Crystal & Space group & Theory & Calculated VBM–CBM gap [eV] \\
\hline
AsInSeZn & Pmn2$_{1}$ & HSE06 & 1.1 \\